[r2SCAN+rVV10] monoclinic NbVS4 (space group Pm): exfoliation energy = 22.2 meV/Å², exfoliation energy = 68 meV/atom, layer ionisation energy = 6.54 eV, layer electron affinity = 5.91 eV
[r2SCAN+rVV10] monoclinic C13H14Cl2N2Pb (space group P2_1/m): exfoliation energy = 17.5 meV/Å², exfoliation energy = 35 meV/atom, layer step in vacuum level = 0.16 eV
[r2SCAN+rVV10] BaNiCu (space group P21/m): exfoliation energy = 35.0 meV/Å², exfoliation energy = 110 meV/atom, layer states at Fermi level = 0.79 per eV per atom, layer work function = 2.55 eV, layer net moment = 0.70 μB per formula unit
[r2SCAN+rVV10] rhombohedral Ba4O3 (space group R-3m): exfoliation energy = 68.2 meV/Å², exfoliation energy without the dispersion term = 59.57 meV/Å²
[r2SCAN+rVV10] rhombohedral YBiSe3 (space group R3m): exfoliation energy = 20.3 meV/Å², exfoliation energy = 60 meV/atom, layer step in vacuum level = 1.14 eV, layer thickness between outermost nuclei = 6.72 Å
[r2SCAN+rVV10] triclinic HgSeCl (space group P-1): exfoliation energy = 25.0 meV/Å², exfoliation energy = 123 meV/atom, exfoliation energy without relaxing the layer = 31.3 meV/Å²
[r2SCAN+rVV10] monoclinic PbSnI4 (space group C2/m): exfoliation energy = 11.7 meV/Å², exfoliation energy = 69 meV/atom, layer ionisation energy = 6.14 eV
[r2SCAN+rVV10] triclinic KS2F9 (space group P-1): exfoliation energy = 12.0 meV/Å², exfoliation energy = 19 meV/atom, exfoliation energy without relaxing the layer = 14.6 meV/Å², layer ionisation energy = 7.94 eV
[r2SCAN+rVV10] monoclinic TlAg2RuBr8 (space group P2/m): exfoliation energy = 14.2 meV/Å², exfoliation energy = 65 meV/atom, layer work function = 5.93 eV, layer thickness between outermost nuclei = 3.13 Å, layer spacing in the crystal = 5.96 Å
[r2SCAN+rVV10] P2TeSe6 (space group R3): exfoliation energy = 16.5 meV/Å², exfoliation energy = 66 meV/atom, layer ionisation energy = 5.99 eV
[r2SCAN+U+rVV10] CdCoCl4 (space group C2/m): exfoliation energy = 12.5 meV/Å², exfoliation energy = 50 meV/atom, exfoliation energy from a better stacking = 12.8 meV/Å², layer ionisation energy = 7.95 eV
[r2SCAN+rVV10] Pu3I7Cl (space group P3m1): exfoliation energy = 10.6 meV/Å², exfoliation energy = 66 meV/atom, layer work function = 4.69 eV, layer net moment = 16 μB per formula unit